Simulation summary

Hf3Fe [No. 71]
functional: r2SCAN
mean Hf Bader volume: 18.5 Å³
mean Fe Bader volume: 20.6 Å³

C10H18CdN4O8 [C2/m]
functional: r²SCAN+rVV10
mean N Bader volume: 13.1 Å³
mean H Bader volume: 3.8 Å³
mean Cd Bader volume: 15.1 Å³
mean C Bader volume: 8.5 Å³
mean O Bader volume: 17.4 Å³

ordered Ag3In0.8Ga0.2 [No. 123]
functional: r2SCAN
mean Ag Bader volume: 18.2 Å³
mean In Bader volume: 18.4 Å³
mean Ga Bader volume: 15.8 Å³

EuNpN3 [Imma]
functional: r2SCAN
mean Eu Bader volume: 16.8 Å³
mean Np Bader volume: 14.2 Å³
mean N Bader volume: 13.4 Å³

TiGeSe3 [Pnma]
functional: r²SCAN+rVV10
mean Ti Bader volume: 9.6 Å³
mean Ge Bader volume: 21.6 Å³
mean Se Bader volume: 29.1 Å³

CuAg9Au2 [No. 2]
functional: r2SCAN
mean Cu Bader volume: 13.3 Å³
mean Ag Bader volume: 16.7 Å³
mean Au Bader volume: 19.3 Å³

SrZn2Bi2 [I4/mmm]
functional: r²SCAN+rVV10
mean Sr Bader volume: 21.8 Å³
mean Zn Bader volume: 20.8 Å³
mean Bi Bader volume: 35.5 Å³

CsAgVBr6 [No. 5]
functional: r²SCAN+U+rVV10
mean Cs Bader volume: 39.7 Å³
mean Ag Bader volume: 18.2 Å³
mean V Bader volume: 10.3 Å³
mean Br Bader volume: 37.2 Å³

C7H13NO4 [No. 7]
functional: r²SCAN+rVV10
mean C Bader volume: 7.0 Å³
mean H Bader volume: 5.7 Å³
mean O Bader volume: 14.5 Å³
mean N Bader volume: 13.9 Å³

Sr2BiSe4 [Pbam]
functional: r²SCAN+rVV10
mean Sr Bader volume: 19.7 Å³
mean Bi Bader volume: 23.1 Å³
mean Se Bader volume: 36.1 Å³

Sr3PtGa3Ge2 [No. 189]
functional: r2SCAN
mean Sr Bader volume: 18.4 Å³
mean Pt Bader volume: 28.2 Å³
mean Ga Bader volume: 20.5 Å³
mean Ge Bader volume: 30.1 Å³

NpCo2GeC [Cmcm]
functional: r2SCAN
mean Np Bader volume: 18.3 Å³
mean Co Bader volume: 12.1 Å³
mean Ge Bader volume: 15.6 Å³
mean C Bader volume: 10.9 Å³

Y2Ru2B2C [No. 12]
functional: r2SCAN
mean Y Bader volume: 14.8 Å³
mean Ru Bader volume: 17.6 Å³
mean B Bader volume: 13.6 Å³
mean C Bader volume: 12.4 Å³

C5H11N3S [No. 14]
functional: r²SCAN+rVV10
mean C Bader volume: 7.7 Å³
mean H Bader volume: 5.6 Å³
mean N Bader volume: 12.7 Å³
mean S Bader volume: 33.4 Å³

KLiTiSe3 [C2/c]
functional: r²SCAN+rVV10
mean K Bader volume: 21.6 Å³
mean Li Bader volume: 3.8 Å³
mean Ti Bader volume: 10.4 Å³
mean Se Bader volume: 37.8 Å³

Y8As4S3 [C2/m]
functional: r2SCAN
mean Y Bader volume: 18.3 Å³
mean As Bader volume: 32.9 Å³
mean S Bader volume: 28.7 Å³